Simulation summary

r2SCAN gives Ni8Rh2Sn (C2/m) a net magnetic moment per formula unit of 6.05 μB.
HSE06 gives LaMoO4 (C2/c) (remark: other calculations of this phase find no net moment) a net magnetic moment per formula unit of 1.00 μB.
LDA (VWN) predicts that RuNbO4 (Cmmm) has a net magnetic moment per formula unit of 0.72 μB.
HSEsol gives BeGe2Si3As2 (P-4m2) a net magnetic moment per formula unit of 0.00 μB.